Simulation summary

Th2MnSi2 (P4/mbm) / r2SCAN / magnetic moment per formula unit: 0.00 μB
PbCu2Cl6 (P21) / r2SCAN+rVV10 / magnetic moment per formula unit: 0.00 μB
thallium copper iodide (Tl4CuI5) (I4/m) / PBEsol / magnetic moment per formula unit: 0.00 μB
CoNiCd2 (P4/mmm) / PBEsol+SOC (remark: doubtful; another spin order may be lower) / magnetic moment per formula unit: 1.10 μB
VAg2As2 (C2/m) / r2SCAN+rVV10 (remark: the magnetic order is undecided) / magnetic moment per formula unit: 0.00 μB
Mg2In2Te5 (P-3m1) / rev-vdW-DF2 / magnetic moment per formula unit: 0.00 μB
intermetallic MnPt2Cu6 (C2/m) / r2SCAN / magnetic moment per formula unit: 0.00 μB
inverse trirutile Mn2TeO6 (P42/mnm) / r2SCAN / magnetic moment per formula unit: 0.00 μB